magnesium monoxide (Fm$\bar{3}$m, no. 225), pair made of aluminum substituting for magnesium and lithium substituting for magnesium (Al$_{\mathrm{Mg}}$–Li$_{\mathrm{Mg}}$) by hybrid DFT (HSE06) → E(1+/0) - E$_{VBM}$ 0.06 eV, E$_{CBM}$ - E(1+/0) 6.48 eV
MgSn2O3 (Pnma), Co on Mg's site by r²SCAN with HSE06 band edges → E(0/1-) - E$_{VBM}$ 1.49 eV
Al$_4$GeO$_8$ (C2/m, no. 12), native oxygen interstitial (O$_{\mathrm{i}}$) by hybrid DFT (HSE06) → E(1+/0) - E$_{VBM}$ 1.32 eV, E$_{CBM}$ - E(1+/0) 4.62 eV, E(0/1-) - E$_{VBM}$ 2.63 eV, E$_{CBM}$ - E(0/1-) 3.32 eV, E(1-/2-) - E$_{VBM}$ 2.95 eV, E$_{CBM}$ - E(1-/2-) 2.99 eV
ZnMgSe$_2$ (P3m1, no. 156), neodymium substituting for zinc (Nd$_{\mathrm{Zn}}$) by r²SCAN+rVV10 with HSE06 band edges (remark: 4f levels left out) → E(1+/0) - E$_{VBM}$ 2.74 eV, E$_{CBM}$ - E(1+/0) 0.03 eV
La$_4$SiO$_8$ (Pnma, no. 62), vacant oxygen site (Va$_{\mathrm{O}}$), crystallographic site 8d, x/a = 0.0, y/b = 0.51, z/c = 0.26 by hybrid DFT (HSE06) → E(2+/1+) - E$_{VBM}$ 3.92 eV, E$_{CBM}$ - E(2+/1+) 1.78 eV, E(1+/0) - E$_{VBM}$ 4.71 eV, E$_{CBM}$ - E(1+/0) 0.99 eV, E(0/1-) - E$_{VBM}$ 5.05 eV, E$_{CBM}$ - E(0/1-) 0.65 eV
high-pressure clinoenstatite (magnesium metasilicate) (C2/c, no. 15), chlorine substituting for oxygen (Cl$_{\mathrm{O}}$), Wyck. 8f, x/a = 0.12, y/b = 0.27, z/c = 0.13 by r²SCAN with HSE06 band edges (remark: further charges may be stable) → E(1+/1-) - E$_{VBM}$ 5.49 eV, E$_{CBM}$ - E(1+/1-) 1.15 eV
wurtzite gallium mononitride, molybdenum substituting for gallium (Mo$_{\mathrm{Ga}}$) by DD-RSH-CAM (remark: further charges may be stable) → E(3+/2+) - E$_{VBM}$ 1.24 eV, E$_{CBM}$ - E(3+/2+) 2.39 eV, E(2+/1+) - E$_{VBM}$ 1.57 eV, E$_{CBM}$ - E(2+/1+) 2.06 eV
sodium hydrogen phosphoramidate (P6$_3$, no. 173), native nitrogen interstitial (N$_{\mathrm{i}}$) by hybrid DFT (HSE06) → E(1+/0) - E$_{VBM}$ 2.17 eV, E$_{CBM}$ - E(1+/0) 4.90 eV, E(0/1-) - E$_{VBM}$ 3.64 eV, E$_{CBM}$ - E(0/1-) 3.42 eV, E(1-/3-) - E$_{VBM}$ 5.28 eV, E$_{CBM}$ - E(1-/3-) 1.78 eV
Mg$_2$TeSe (I$\bar{4}$2d, no. 122), vacant tellurium site (Va$_{\mathrm{Te}}$) by hybrid DFT (HSE06) → E(2+/0) - E$_{VBM}$ 1.81 eV, E$_{CBM}$ - E(2+/0) 1.46 eV, E(0/1-) - E$_{VBM}$ 3.10 eV, E$_{CBM}$ - E(0/1-) 0.17 eV
monoclinic hafnium(IV) oxide, pair made of zirconium substituting for hafnium and a native oxygen interstitial (Zr$_{\mathrm{Hf}}$–O$_{\mathrm{i}}$) by PBE0 → E(2+/0) - E$_{VBM}$ 1.27 eV, E(0/2-) - E$_{VBM}$ 2.86 eV
CuBiO$_2$ (P2$_1$/m, no. 11), lead substituting for bismuth (Pb$_{\mathrm{Bi}}$) by r²SCAN+rVV10 with HSE06 band edges → E(0/1-) - E$_{VBM}$ 0.04 eV, E$_{CBM}$ - E(0/1-) 1.79 eV
2H-tungsten(IV) selenide, pair made of a vacant selenium site and a vacant tungsten site (Va$_{\mathrm{Se}}$–Va$_{\mathrm{W}}$) by hybrid DFT (HSE06) (remark: a lower state of v_Se–v_W(-1) may be missing) → E(0/1-) - E$_{VBM}$ 0.43 eV, E$_{CBM}$ - E(0/1-) 1.02 eV
MgO2 (Pa-3), O vacancy by DD-RSH-CAM → E(0/1-) - E$_{VBM}$ 5.15 eV, E$_{CBM}$ - E(0/1-) 4.13 eV, E(1-/2-) - E$_{VBM}$ 5.88 eV, E$_{CBM}$ - E(1-/2-) 3.40 eV
Lu$_3$B$_5$O$_{12}$ (Pmna, no. 53), native oxygen interstitial (O$_{\mathrm{i}}$) by r²SCAN with HSE06 band edges → E(2+/1+) - E$_{VBM}$ 0.64 eV, E$_{CBM}$ - E(2+/1+) 6.53 eV, E(1+/0) - E$_{VBM}$ 1.10 eV, E$_{CBM}$ - E(1+/0) 6.07 eV, E(0/1-) - E$_{VBM}$ 3.46 eV, E$_{CBM}$ - E(0/1-) 3.71 eV
normal spinel magnesium thioindate, tin substituting for indium (Sn$_{\mathrm{In}}$) by DD-RSH-CAM → E(1+/0) - E$_{VBM}$ 2.50 eV, E$_{CBM}$ - E(1+/0) 0.82 eV, E(0/1-) - E$_{VBM}$ 2.55 eV, E$_{CBM}$ - E(0/1-) 0.78 eV
ZnAl2GeN4 (I-42m), interstitial H by r²SCAN with HSE06 band edges → E(1+/1-) - E$_{VBM}$ 3.14 eV, E$_{CBM}$ - E(1+/1-) 1.09 eV